Calculated properties

r2SCAN meta-GGA run on skutterudite NdRu4Sb12 finished: antimony electric field gradient (EFG) asymmetry parameter = 0.42, absolute value of eQV_zz/h at the antimony nucleus = 251 MHz, position of the highest-frequency peak in the antimony NQR spectrum = 72.8 MHz
r2SCAN meta-GGA run on rhodium(III) oxide(II) finished: volume = 10.2 A^3/atom